Simulation summary

r2SCAN+D3(BJ) predicts that H6O2ICl (R3m) has a volume per atom of 13.7 Å3/atom. r2SCAN+rVV10 gives amorphous B61P22Ca17 oxide (remark: a learned potential made the glass) a constant-volume specific heat (harmonic approximation, 100 K) of 0.306 J g⁻¹ K⁻¹, a constant-volume specific heat (harmonic approximation, 150 K) of 0.456 J g⁻¹ K⁻¹, a constant-volume specific heat (harmonic approximation, 200 K) of 0.585 J g⁻¹ K⁻¹, a constant-volume specific heat (harmonic approximation, 250 K) of 0.697 J g⁻¹ K⁻¹, a constant-volume specific heat (harmonic approximation, 300 K) of 0.794 J g⁻¹ K⁻¹ and a constant-volume specific heat (harmonic approximation, 400 K) of 0.947 J g⁻¹ K⁻¹. In the lab, PdSe (B34, P42/m) shows a band gap of 0.2 eV (polycrystal, thermal gap, n-type). vdW-DF3-opt2 predicts that PdSe (P42/mbc) has a theoretical electronic band gap of 0.13 eV. HSE06 predicts that Na2InBO4 (I-4) (remark: without LO-TO splitting) has a highest-frequency Γ mode without LO–TO splitting of 862 cm^-1. r2SCAN+rVV10 predicts that RbCaF3(100) covered by HfN(100) (remark: this method failed a lab check: work of separation) has a work of separation per unit area of 1.41 J m-2. r2SCAN+D3(BJ)-ATM predicts that the (0 1 0) BaSr2RhO5 surface (Immm) (5.9 Å thick layer) has a magnetic moment per atom of 0.11 μB per atom. HSE06 gives Rb3NpPu2S6 (C2/m) a theoretical electronic band gap of 1.69 eV. HSE06 gives the (1 1 0) Cu6Fe2SnS8 surface (P-4m2) (outermost layer a half layer of Cu, subsurface 2 S, from the bulk band edges) a conduction band minimum below the vacuum level of 4.83 eV. r²SCAN predicts that Sr2AlSi2 (C2/m) has a mean imaginary part of the interband dielectric function from 800 to 2500 nm of 16. r2SCAN+rVV10 predicts that Rb2Sc2Sb2S (I4/mmm) has a theoretical fundamental gap including spin–orbit effects of 0.00 eV. r²SCAN predicts that Cd3BeS4 (I-42m) has a max. k_t² of 0.9 %, a d33,max of 4.2 pC/N, a maximum longitudinal piezoelectric constant e33 of 0.28 C m⁻², a highest e31,f of a substrate-clamped film of 0.27 C m⁻², a maximum piezoelectric voltage constant g33 of 51.0 mV m/N and a maximum energy harvesting figure of merit e31,f²/ε of 0.9 GPa. r²SCAN predicts that Heusler Pd2ZrSn has a reflectance dip wavelength of 390 nm and a minimum reflectance of the dip of 40 %. DD-r2SCANH gives Rb2Al2BiAsH2 (Pm) (superlattice, 3/3 stacking) a theoretical electronic band gap of 2.22 eV. HSE06 predicts that alpha-Cu2As2O7 has a size of the largest magnetic moment inside any copper atomic sphere of 0.78 Bohr magnetons. HSE06 gives Tl3ThF7 (Cmcm) a theoretical electronic band gap of 4.08 eV. r²SCAN gives the (0 0 1) Y3Ir2 surface (I4/mcm) (outermost layer YIr, subsurface 4 Y and, on the other side, outermost layer 4 Y, subsurface 2 Ir) an average surface energy of 1.22 J m-2 and an average isotropic surface stress (positive = tensile) of 0.5 N/m. r2SCAN+U predicts that BaNbV2O8 (C2/m) has a volume per atom of 16.1 Å3/atom. r²SCAN predicts that the (1 0 0) SrAg2Se2 surface (I4_1/amd) (remark: may be polar) has a γ_surf of 0.48 J m-2. the study of a defect (r2SCAN, against HSE06's band edges, with one trapped carrier's self-interaction removed) predicts that Ga_Ge in Li2Ag4Be3Ge3S12 (Pc) has a ΔHf of the defect at EF = E_VBM + Eg/2 in its most favorable growth limit of 0.05 eV. HSE06 gives Ca(SH)I (P6_3mc) a theoretical minimum direct band gap of 5.10 eV. WC predicts that MnCo7 (Fm-3m) ((110)-plane biaxial strain: +1%) has a magnetic moment per atom of 1.52 μB per atom. r2SCAN+rVV10 gives Al(111)/β-YF3-structured YF3(111) (remark: this method failed a lab check: a work of adhesion's change between two substrates) an interface separation energy of 0.50 J m-2, a metal–substrate work of adhesion Wa (not exceeding 2σ_metal) of 0.50 J m-2 and a θc of 121 deg. r2SCAN+U predicts that LuNiF6 (C2/m) has a closest Ni–F contact distance of 1.79 Å and a closest Lu–F contact distance of 2.11 Å. r2SCAN+U predicts that Mn6O7F5 (Amm2) has an E_hull of 36 meV per atom and a calculated density of 4.68 g/cm³. r²SCAN predicts that Bi_Si in Sc2Rh5B2Si (P4/mbm) (on 1 of 4 sublattice sites) has a substitution energy of 2.36 eV. r2SCAN+rVV10 gives RhSiTe3 (R-3) an E_hull of 31 meV per atom, a cohesion energy of 3.95 eV/atom, a calculated density of 6.45 g/cm³ and a formation energy with SOC of -0.307 eV/atom. r2SCAN+U predicts that SrCo(PO4)2 (P-1) has a stiffness matrix element C44 of 29.3 GPa, a stiffness matrix element C55 of 36.1 GPa, a stiffness matrix element C66 of 23.4 GPa, a stiffness matrix element C14 of 4.9 GPa, a stiffness matrix element C15 of 14.9 GPa and a stiffness matrix element C16 of 7.5 GPa. r²SCAN predicts that VFeGe (Ima2) has a closest Fe–Ge contact distance of 2.40 Å, a closest V–Ge contact distance of 2.51 Å and a closest V–Fe contact distance of 2.55 Å. r²SCAN predicts that HgCd2O3 (R-3m) (for T = 300 K) has a volumetric specific heat at constant volume of 2.37 MJ/(m³ K) and a percentage ratio of third-order to harmonic forces under classical thermal sampling of 20. Experimentally, Na3AlAs2 (Ibam) has a density of 2.8 g/cm³ (orthorhombic, calculated from lattice parameters, X-ray). r²SCAN gives Na3AlAs2 (Ibam) a modulus of elasticity in shear of 15.2 GPa, an E of 37.9 GPa, a lateral contraction ratio ν of 0.25, a calculated density of 2.82 g/cm³, a B of 23.8 GPa and a Ranganathan–Ostoja-Starzewski anisotropy index of 0.84. AFQMC gives Sr3AsClBr2 (P4/mmm) a cohesion energy of 3.906 eV/atom. r2SCAN + SOC predicts that electron carriers in KSb4F13 (I4/m) has a 600 K Seebeck coefficient when doped to 1e+18 carriers per cubic centimeter of -708 uV/K, a 600 K Seebeck coefficient when doped to 1e+19 carriers per cubic centimeter of -510 uV/K, a 600 K Seebeck coefficient when doped to 1e+20 carriers per cubic centimeter of -312 uV/K and a 600 K Seebeck coefficient when doped to 1e+21 carriers per cubic centimeter of -122 uV/K.